First-principles data

[r²SCAN] intermetallic Sr₂Mg₃Pd₂ in C2/m, no. 12: ωp = 4.2 eV, root mean square electron velocity on the Fermi surface = 0.57 ×10⁶ m/s, logarithmic moment ωln of the Eliashberg function = 12 meV, root-mean-square phonon energy ħω_2 weighted by electron–phonon coupling = 17 meV, λ⟨ω²⟩ = 73 meV², phonon energy at which the cumulative electron-phonon coupling λ(ω) reaches half its total = 11 meV
[r²SCAN] intermetallic ZrCuSn₂ in P4/nmm, no. 129: ωp = 4.5 eV, root mean square electron velocity on the Fermi surface = 0.57 ×10⁶ m/s, spin-summed density of states at the Fermi energy = 0.48 per eV per atom, electron–phonon coupling constant λ = 0.51, transport electron-phonon coupling constant = 0.51, phonon energy at which the cumulative transport electron-phonon coupling reaches half its total = 13 meV
[r²SCAN] Sc2InN in P63/mmc: ωp = 4.3 eV, root mean square electron velocity on the Fermi surface = 0.47 ×10⁶ m/s, logarithmic moment ωln of the Eliashberg function = 23 meV, root-mean-square phonon energy ħω_2 weighted by electron–phonon coupling = 33 meV, λ⟨ω²⟩ = 360 meV², phonon energy at which the cumulative electron-phonon coupling λ(ω) reaches half its total = 27 meV
[r²SCAN] HoPd2Ge2 in I4/mmm: plasma frequency along the a axis = 4.6 eV, ħω_p,c = 7.0 eV
[r²SCAN] yttrium platinum arsenide (YPtAs) in P6₃/mmc, no. 194: ωp = 3.0 eV, root mean square electron velocity on the Fermi surface = 0.54 ×10⁶ m/s, spin-summed density of states at the Fermi energy = 0.24 per eV per atom, electron–phonon coupling constant λ = 0.32, transport electron-phonon coupling constant = 0.35, phonon energy at which the cumulative transport electron-phonon coupling reaches half its total = 11 meV
[r²SCAN] Sc₄AsP₃ in Cmmm, no. 65: plasma frequency along the a axis = 2.5 eV, plasma frequency along the b axis = 2.6 eV, ħω_p,c = 2.5 eV
[PBEsol+SOC] YRhSn in P-62m: plasma frequency along the a axis = 2.6 eV, ħω_p,c = 4.1 eV
[r²SCAN] CuSrBaGeSi₂ in Fmmm, no. 69: ωp = 1.6 eV, root mean square electron velocity on the Fermi surface = 0.42 ×10⁶ m/s, spin-summed density of states at the Fermi energy = 0.14 per eV per atom, electron–phonon coupling constant λ = 0.15, transport electron-phonon coupling constant = 0.16, phonon energy at which the cumulative transport electron-phonon coupling reaches half its total = 22 meV